Simulation summary

[r2SCAN] Ag4Zn3In in Immm: intraband plasma frequency = 7.26 eV, Fermi-surface rms average of vF = 12.4 ×10⁵ m/s, ρ0 × λ = 12.1 ×10⁻¹⁶ Ω m², ωp,min = 6.34 eV, Drude plasma energy (maximum over directions) = 7.83 eV, resistivity–mean free path product along the best axis = 10.5 ×10⁻¹⁶ Ω m²
[r2SCAN] Na3Ce2TiS6 in C2/m: effective mass of electrons = 3.80 m_0
[r2SCAN] PrCrB4 (100) surface in Pbam, terminated by B over B and PrCrB: electron work function = 4.0 eV
[r2SCAN] Pd2Te in Pnma: spin polarization P of the electric current (P < 0 for minority spin) = 0.00 %, lowest plasma frequency ωp along any direction = 3.14 eV, maximum plasma frequency over all directions = 4.35 eV, ρ0λ = 17.7 10⁻¹⁶ Ω m², resistivity × electron MFP, best axis = 14.2 10⁻¹⁶ Ω m², ρλ along the worst axis = 24.9 10⁻¹⁶ Ω m²
[r2SCAN] gamma-UO3 (110) surface in I41/amd (remark: perhaps lowered by a distortion): specific surface energy = 0.7 J/m2
[PET-OMat-S (machine-learned potential)] LaYGa2 in P4/mmm: elastic tensor component C44 = 44.62 GPa, ν_VRH = 0.313, longitudinal sound speed in the polycrystalline material = 3.854 km s⁻¹, aggregate shear-wave velocity VS = 2.010 km s⁻¹, Debye temperature from elastic constants = 229.7 K
[PBEsol] AcMg2Si2 in P4/mmm: bulk modulus B0 = 67 GPa
[r2SCAN] PdTe2 contact to AlN(0001): interfacial energy = 1.99 J/m2